First-principles data

We ran r2SCAN+U on Ca2Cr(PO4)2·2H2O (P-1) and found that its average QTAIM atomic volume of Ca is 11.7 Å^3, its average QTAIM atomic volume of Cr is 10.7 Å^3, its average QTAIM atomic volume of H is 1.5 Å^3, its average QTAIM atomic volume of P is 2.8 Å^3 and its average QTAIM atomic volume of O is 14.7 Å^3. We ran GGA-PBEsol on the (10-10) surface of hexagonal TaCrAlC (tantalum chromium aluminum carbide) (P6_3mc, hexagonal) (12.9 Å thick) and found that its work function is 4.2 eV. When PbTi3O7 (P21/m) is calculated with r²SCAN, the shortest Ti–O bond length is 1.76 Å and the shortest Pb–O bond length is 2.34 Å. When tetragonal K3MnO4 (potassium manganese oxide) (I-42m, tetragonal) is calculated with r2SCAN+U, the principal EFG component V_zz at the Mn site is 0.76 ×10²¹ V/m², the quadrupole asymmetry parameter for manganese is 0.00, the Mn NQCC (absolute value) is 6.09 MHz, the max. NQR freq. (Mn) is 1.83 MHz, the principal EFG component V_zz at the O site is 7.66 ×10²¹ V/m² and the quadrupole asymmetry parameter for oxygen is 0.27. When orthorhombic ordered FrNaTe0.5Se0.5 (Imma, orthorhombic) is calculated with TASK, the directional harmonic mean hole mass ⟨1/m_h*⟩⁻¹ is 1.218 m0. When Co0.71W0.15Zr0.14 metallic glass is calculated with r²SCAN (remark: a learned potential made the glass), the density is 10.397 g/cm^3 and the formation energy per atom is 0.111 eV atom⁻¹. When CsCl-type RuZr is calculated with r2SCAN-L, the net magnetization is 0.0 μ_B/atom. When cubic CaPt4Si12 (calcium platinum silicide) (Im-3, cubic) is calculated with r²SCAN, the wavelength at the reflectance minimum is 570 nm and the dip reflectance is 40 %. We ran r²SCAN on rhombohedral PdPbF6 (palladium lead fluoride) (R-3m, rhombohedral) and found that its volume is 13 A^3/atom. When orthorhombic RbBiF4 (rubidium bismuth fluoride) (Ama2, orthorhombic) is calculated with r²SCAN, the net magnetization is 0.0 μ_B/atom. We ran r2SCAN+rVV10 on orthorhombic PuCdBiSb (plutonium cadmium bismuth antimonide) (Pmmm, orthorhombic) and found that its volume is 26 A^3/atom. We ran r2SCAN+rVV10 on C11H11ClN5O7Re (P-1) and found that its E_hull is 465 meV atom⁻¹, its cohesive energy is 4.77 eV atom⁻¹, its density is 2.27 g/cm^3 and its heat of formation with spin-orbit effects included is -0.218 eV atom⁻¹. When rhombohedral BaIrF6 (barium iridium fluoride) (R-3m, rhombohedral) is calculated with DFT-LDA, the polycrystalline shear wave velocity is 2.075 km s⁻¹ and the Debye temperature from elastic constants is 293.6 K. When cubic AgCu3Cr4O12 (silver copper chromium oxide) (Im-3, cubic) is calculated with r2SCAN+U (remark: metallic, and in good metals electrons carry most of the heat), the bulk-to-shear modulus ratio is 2.19, the longitudinal sound velocity v_L is 7.70 km s⁻¹, the shear wave velocity is 4.10 km s⁻¹, the mean acoustic wave velocity is 4.59 km s⁻¹, the Debye temperature θ_D is 646 K and the amorphous limit of the lattice thermal conductivity is 2.0 W m-1 K-1. When trimolybdenum silicide (100) on top of CaMgC2O6 (10-14) is calculated with r2SCAN+rVV10 (remark: this method failed a lab check: work of separation), the work of separation is 0.789 J m⁻². When orthorhombic Pd2B (palladium boride) (Pnnm, orthorhombic) is calculated with r2SCAN-L, the density of states within about 0.4 eV of the Fermi energy is 0.274 states/eV per atom. We ran r²SCAN on cubic WIrNi4 intermetallic (F-43m, cubic) (-1% (001) biaxial strain) and found that its density of states within about 0.2 eV of the Fermi energy is 1.011 states/eV per atom, its energy relative to the unstrained structure is 3.893 meV atom⁻¹ and its mean in-plane normal stress in the tension-positive convention is -5.257 GPa. We ran r²SCAN on NiZnGa4 (P4/mcc) and found that its Zn NQCC (absolute value) is 4.43 MHz, its max. NQR freq. (Zn) is 1.33 MHz, its principal EFG component V_zz at the Ga site is -6.41 ×10²¹ V/m², its quadrupole asymmetry parameter for gallium is 0.16, its Ga NQCC (absolute value) is 26.5 MHz and its max. NQR freq. (Ga) is 13.3 MHz. When K2ZnPo2 (Ibam) is calculated with r2SCAN+rVV10, the E_form is -0.8 eV atom⁻¹. We ran r²SCAN on orthorhombic BiNb4Se8 (bismuth niobium selenide) (Imm2, orthorhombic) and found that its plasma frequency ω_p is 1.49 eV, its RMS Fermi velocity is 2.29 ×10⁵ m/s, its ρ_0λ product is 67.9 ×10⁻¹⁶ Ω m², its minimum plasma frequency is 0.92 eV, its maximum plasma energy ħω_p is 2.15 eV and its product of bulk resistivity and mean free path (ρ_0λ) along the optimal axis is 37.6 ×10⁻¹⁶ Ω m². We ran r2SCAN+rVV10 with HSE06 band edges on neodymium incorporated on the cadmium sublattice (Nd_Cd) in cubic ordered Cd0.75Zn0.25Te (P-43m, cubic) (remark: 4f levels left out) and found that its (+/0) level relative to the valence band maximum is 1.70 eV and its donor ionization energy (+/0) is 0.01 eV. When monoclinic Rb3DyCl6 (rubidium dysprosium chloride) (P2_1/c, monoclinic) is calculated with r2SCAN+rVV10 (remark: 4f levels left out), the E_hull is 20 meV atom⁻¹ and the density is 3.18 g/cm^3. We ran r²SCAN on TbRh3B (Pm-3m) and found that its imaginary part of the interband dielectric function at 0.5 eV is 18, its imaginary part of the interband dielectric function at 0.75 eV is 13, its imaginary part of the interband dielectric function at 1 eV is 11, its imaginary part of the interband dielectric function at 1.25 eV is 17, its imaginary part of the interband dielectric function at 1.5 eV is 16 and its imaginary part of the interband dielectric function at 2 eV is 27. When orthorhombic BaBiO4B (Pnma, orthorhombic) is calculated with G0W0 from r2SCAN, the calculated E_g^QP (G₀W₀) is 5.65 eV.